With r2SCAN+rVV10, we obtain for monoclinic La3Mg2Bi6 [C2/m, monoclinic] a mean La Bader volume of 25.0 Å3, a mean Mg Bader volume of 8.6 Å3 and a mean Bi Bader volume of 42.8 Å3.
Calculations on Y2Pt3CuAl4 [P-4m2] with DFT-r2SCAN yield a mean Y Bader volume of 15.6 Å3, a mean Pt Bader volume of 33.6 Å3, a mean Cu Bader volume of 18.8 Å3 and a mean Al Bader volume of 7.5 Å3.
Calculations on tetragonal TiNi12Si3 [P4/mmm, tetragonal] with DFT-r2SCAN yield a mean Ti Bader volume of 8.7 Å3, a mean Ni Bader volume of 10.8 Å3 and a mean Si Bader volume of 10.8 Å3.
Calculations on orthorhombic BeAsBr [Cmcm, orthorhombic] with r2SCAN+rVV10 yield a mean Be Bader volume of 2.4 Å3, a mean As Bader volume of 27.3 Å3 and a mean Br Bader volume of 35.7 Å3.
With DFT-r2SCAN, we obtain for orthorhombic YMg4Ag2 [Cmmm, orthorhombic] a mean Y Bader volume of 18.9 Å3, a mean Mg Bader volume of 13.6 Å3 and a mean Ag Bader volume of 41.3 Å3.
Calculations on NaHgScBr6 [P-31c] with r2SCAN+rVV10 yield a mean Na Bader volume of 9.8 Å3, a mean Hg Bader volume of 20.9 Å3, a mean Sc Bader volume of 10.4 Å3 and a mean Br Bader volume of 37.3 Å3.
Calculations on cubic Sr3Ag4Al4 [I-43m, cubic] with DFT-r2SCAN yield a mean Sr Bader volume of 21.4 Å3, a mean Ag Bader volume of 35.3 Å3 and a mean Al Bader volume of 15.5 Å3.
Calculations on Nd2O2Te [I4/mmm] with DFT-r2SCAN yield a mean Nd Bader volume of 18.4 Å3, a mean O Bader volume of 13.6 Å3 and a mean Te Bader volume of 42.8 Å3.
With DFT-r2SCAN, we obtain for Mg14SnBi [Amm2] a mean Mg Bader volume of 19.9 Å3, a mean Sn Bader volume of 46.0 Å3 and a mean Bi Bader volume of 46.6 Å3.
Calculations on C12H6F4 [P-1] with r2SCAN+rVV10 yield a mean C Bader volume of 10.6 Å3, a mean H Bader volume of 6.0 Å3 and a mean F Bader volume of 15.0 Å3.
Calculations on monoclinic Y5ScN6 [C2/m, monoclinic] with DFT-r2SCAN yield a mean Y Bader volume of 12.8 Å3, a mean Sc Bader volume of 9.6 Å3 and a mean N Bader volume of 16.0 Å3.
Calculations on NaErP4O12 [P21/c] with DFT-r2SCAN yield a mean Na Bader volume of 8.9 Å3, a mean Er Bader volume of 12.4 Å3, a mean P Bader volume of 2.8 Å3 and a mean O Bader volume of 15.6 Å3.
With DFT-r2SCAN, we obtain for orthorhombic NiRhZn6 [Fmmm, orthorhombic] a mean Ni Bader volume of 12.7 Å3, a mean Rh Bader volume of 17.0 Å3 and a mean Zn Bader volume of 12.7 Å3.
Calculations on Ho3Os [Pnma] with DFT-r2SCAN yield a mean Ho Bader volume of 22.2 Å3 and a mean Os Bader volume of 36.5 Å3.
Calculations on rhombohedral Hf5N4 [R-3m, rhombohedral] with DFT-r2SCAN yield a mean Hf Bader volume of 13.5 Å3 and a mean N Bader volume of 12.0 Å3.
Calculations on rhombohedral Fe3V(PO4)6 [R3, rhombohedral] with r2SCAN+U yield a mean Fe Bader volume of 7.2 Å3, a mean V Bader volume of 6.1 Å3, a mean P Bader volume of 2.8 Å3 and a mean O Bader volume of 15.9 Å3.
Calculations on monoclinic neptunium(IV) bromide (NpBr4) [C2/m, monoclinic] with r2SCAN+rVV10 yield a mean Np Bader volume of 19.4 Å3 and a mean Br Bader volume of 36.8 Å3.
With DFT-r2SCAN, we obtain for monoclinic Y2Mo2Ge2C [C2/m, monoclinic] a mean Y Bader volume of 15.2 Å3, a mean Mo Bader volume of 17.6 Å3, a mean Ge Bader volume of 23.0 Å3 and a mean C Bader volume of 14.8 Å3.
With DFT-r2SCAN, we obtain for EuThPd2 [P21/m] a mean Eu Bader volume of 21.9 Å3, a mean Th Bader volume of 23.9 Å3 and a mean Pd Bader volume of 27.2 Å3.
With DFT-r2SCAN, we obtain for Sc2Ag8Zn [C2/m] a mean Sc Bader volume of 11.4 Å3, a mean Ag Bader volume of 19.7 Å3 and a mean Zn Bader volume of 15.2 Å3.
With r2SCAN+rVV10, we obtain for triclinic C3H4KN9O3 [P-1, triclinic] a mean K Bader volume of 20.4 Å3, a mean C Bader volume of 6.6 Å3, a mean O Bader volume of 17.4 Å3, a mean N Bader volume of 12.3 Å3 and a mean H Bader volume of 3.5 Å3.
Calculations on monoclinic Co5(TeO3)4Br2 [C2/c, monoclinic] with r2SCAN+U+rVV10 yield a mean Co Bader volume of 9.7 Å3, a mean Te Bader volume of 20.3 Å3, a mean Br Bader volume of 34.8 Å3 and a mean O Bader volume of 13.1 Å3.
With DFT-r2SCAN, we obtain for orthorhombic TaNiPt [Ama2, orthorhombic] a mean Ta Bader volume of 12.5 Å3, a mean Ni Bader volume of 12.3 Å3 and a mean Pt Bader volume of 18.9 Å3.
With DFT-r2SCAN, we obtain for tetragonal BiZr2O2 [I4/mmm, tetragonal] a mean Bi Bader volume of 32.3 Å3, a mean Zr Bader volume of 13.2 Å3 and a mean O Bader volume of 11.3 Å3.